First-principles data

Task: estimate the r2SCAN result for Mg8In2Ga (C2/m).
Answer: mean Bader charge (Mg) 1.02 e, mean Bader charge (In) -2.44 e and mean Bader charge (Ga) -3.29 e